Simulation summary

We ran r2SCAN+rVV10 on amorphous germanium-tellurium-selenium (22 at.% Ge, 23 at.% Te and 55 at.% Se) (remark: a learned potential made the glass) and found that its phonon contribution to the entropy at 300 K is 5.16 k_B per atom and its ZPVE is 25.5 meV atom⁻¹.